formula  symmetry  case  theory  remark  result
W2RhIr  Pmm2, no. 25  -  r2SCAN  -  mean Bader atomic volume of tungsten 13.5 Å³; mean Bader atomic volume of rhodium 15.1 Å³; mean Bader atomic volume of iridium 16.9 Å³
CaCoFeF6  P42nm, no. 102  -  r2SCAN+U  -  average Bader charge of Ca 1.69 e; average Bader charge of Co 1.56 e; average Bader charge of Fe 1.61 e; average Bader charge of F -0.81 e
NaBa2Ni3O6  C2/m, no. 12  -  r2SCAN+U  -  V_zz(Na) -0.28 ×10²¹ V/m²; η_Q(Na) 0.99; Na quadrupolar coupling magnitude 0.713 MHz; frequency of the uppermost Na NQR line 0.410 MHz
TaRhIrPd  Pmmm, no. 47  -  r2SCAN  -  C_abs/V of a small sphere in water (400–700 nm) 6.4 μm²/μm³; C_abs/V of a small sphere in water (700–1350 nm) 3.2 μm²/μm³
MgHgSi2P4  I-4, no. 82  -  PET-OMAD-S (machine-learned potential)  -  lowest zone-centre optic mode frequency (negative when imaginary) 64.84 1/cm; directionally averaged lattice thermal conductivity κ_L at 300 K 6.102 W m⁻¹ K⁻¹; κ_L perpendicular to c at 300 K 6.403 W m⁻¹ K⁻¹; lattice thermal conductivity κ_L along c at 300 K 5.500 W m⁻¹ K⁻¹; directionally averaged lattice thermal conductivity at 300 K without isotope scattering 6.172 W m⁻¹ K⁻¹
BaAlSn  P63/mmc  -  r2SCAN  -  elastic tensor component C11 93.5 GPa; elastic tensor component C12 26.5 GPa; elastic tensor component C13 21.7 GPa; elastic tensor component C33 51.0 GPa; elastic tensor component C44 31.9 GPa
crystalline V3MoN4 gate electrode on a-HfO2, interfacial oxygen 2 nm⁻²  -  -  r2SCAN  a learned potential made the glass; this method failed its lab check  effective work function (EWF) 4.653 eV
Na2AuAs  Cmcm, no. 63  -  HSE06 + SOC  -  intrinsic σ/τ along the a axis at 600 K 0.0048 ×10¹⁸ per Ω m s; intrinsic σ/τ along the a axis at 900 K 0.074 ×10¹⁸ per Ω m s; b-axis electrical conductivity per relaxation time σ/τ of the undoped material at 600 K 0.0038 ×10¹⁸ per Ω m s; b-axis electrical conductivity per relaxation time σ/τ of the undoped material at 900 K 0.068 ×10¹⁸ per Ω m s; intrinsic σ/τ along c at 600 K 0.033 ×10¹⁸ per Ω m s; intrinsic σ/τ along c at 900 K 0.55 ×10¹⁸ per Ω m s
Pd8SnSi2  C2/m, no. 12  -  r2SCAN  -  Im ε_inter at ħω = 3 eV 10; Im ε_inter at ħω = 5 eV 5.9
CaZnSi3O8  P-1, no. 2  -  HSE06  -  lattice thermal conductivity (LTC) along the highest-LTC direction, HSE06-BTE, 300 K 4.15 W m⁻¹ K⁻¹
In6GaBi2  Amm2, no. 38  -  r2SCAN+rVV10  -  mean Bader atomic volume of indium 26.3 Å³; mean Bader atomic volume of gallium 21.4 Å³; mean Bader atomic volume of bismuth 33.8 Å³
Ge2ON2  Imm2, no. 44  temp. 300 K  r2SCAN  -  a-axis κ_ph within one 100 nm crystallite 38 W m⁻¹ K⁻¹; κ_L ∥ b (within one 100 nm grain) 21 W m⁻¹ K⁻¹; c-axis κ_ph within one 100 nm crystallite 19 W m⁻¹ K⁻¹
Tm2CoGe2  C2/m, no. 12  -  r2SCAN  -  minimum cobalt–germanium bond distance d_min 2.36 Å; minimum thulium–germanium bond distance d_min 2.88 Å; minimum thulium–cobalt bond distance d_min 2.90 Å
AlRhO3  P63/mmc, no. 194  -  r2SCAN  -  mean Bader atomic volume of aluminum 3.4 Å³; mean Bader atomic volume of rhodium 11.6 Å³; mean Bader atomic volume of oxygen 11.5 Å³
monoclinic HfO2  -  W–Mg complex (W_{Hf}–Mg_{Hf})  PBE0  -  complex binding energy (positive if bound) for Mg_{Hf}^{2-} + W_{Hf}^{2+} -> (Mg_{Hf}-W_{Hf})^{0} 1.20 eV; complex binding energy (positive if bound) for Mg_{Hf}^{2-} + W_{Hf}^{+} -> (Mg_{Hf}-W_{Hf})^{-} 0.69 eV; complex binding energy (positive if bound) for Mg_{Hf}^{2-} + W_{Hf}^{0} -> (Mg_{Hf}-W_{Hf})^{2-} 0.15 eV; complex binding energy (positive if bound) for Mg_{Hf}^{2-} + W_{Hf}^{-} -> (Mg_{Hf}-W_{Hf})^{3-} -0.29 eV
CsAgCl4  C2/c, no. 15  -  r2SCAN+rVV10  -  electron effective mass m* along a direction tilted 11° from the reciprocal axis a* 1.2 mₑ; electron mass 11° off the c-axis 4.5 mₑ; m_e*[010] 7.5 mₑ